Within DFT-r2SCAN, Rh2TaSi (Cmcm) is found to have a main component V_zz of the EFG tensor at Si of -0.65 ×10²¹ V/m² and a quadrupole asymmetry parameter for silicon of 0.60.
LaNiRhGa2 (P4/nmm) was studied in DFT-r2SCAN, where its main component V_zz of the EFG tensor at La equals 2.42 ×10²¹ V/m², its quadrupole asymmetry parameter for lanthanum equals 0.00, its magnitude of C_Q(La) equals 12.1 MHz, its max. NQR freq. (La) equals 2.58 MHz, its main component V_zz of the EFG tensor at Ni equals 3.30 ×10²¹ V/m² and its quadrupole asymmetry parameter for nickel equals 0.00.
CsTlGeTe5 (I4/mcm) was studied in r2SCAN+rVV10, where its main component V_zz of the EFG tensor at Ge equals -1.35 ×10²¹ V/m², its quadrupole asymmetry parameter for germanium equals 0.00, its magnitude of C_Q(Ge) equals 6.38 MHz and its max. NQR freq. (Ge) equals 1.06 MHz.
Within DFT-r2SCAN, GdYCu2O4 (P-3m1) is found to have a main component V_zz of the EFG tensor at Cu of -9.08 ×10²¹ V/m², a quadrupole asymmetry parameter for copper of 0.00, a magnitude of C_Q(Cu) of 48.3 MHz and a max. NQR freq. (Cu) of 24.1 MHz.
Ca2Sc2Ge2O (I4/mmm) was studied in DFT-r2SCAN, where its main component V_zz of the EFG tensor at Ca equals 0.26 ×10²¹ V/m², its quadrupole asymmetry parameter for calcium equals 0.00, its magnitude of C_Q(Ca) equals 0.257 MHz, its max. NQR freq. (Ca) equals 0.055 MHz, its main component V_zz of the EFG tensor at Sc equals -2.62 ×10²¹ V/m² and its quadrupole asymmetry parameter for scandium equals 0.49.
V4FeNi5 (P4/mmm) was studied in DFT-r2SCAN, where its main component V_zz of the EFG tensor at Fe equals 3.97 ×10²¹ V/m² and its quadrupole asymmetry parameter for iron equals 0.00.
Within DFT-r2SCAN, Y2GaAlGe (Pmmn) is found to have a main component V_zz of the EFG tensor at Al of 3.29 ×10²¹ V/m², a quadrupole asymmetry parameter for aluminum of 0.16, a magnitude of C_Q(Al) of 11.7 MHz, a max. NQR freq. (Al) of 3.48 MHz, a main component V_zz of the EFG tensor at Ge of 3.80 ×10²¹ V/m² and a quadrupole asymmetry parameter for germanium of 0.46.
DyCoGa (Pnma) was studied in DFT-r2SCAN, where its main component V_zz of the EFG tensor at Co equals 2.54 ×10²¹ V/m², its quadrupole asymmetry parameter for cobalt equals 0.48, its magnitude of C_Q(Co) equals 25.8 MHz, its max. NQR freq. (Co) equals 5.39 MHz, its main component V_zz of the EFG tensor at Ga equals 4.89 ×10²¹ V/m² and its quadrupole asymmetry parameter for gallium equals 0.27.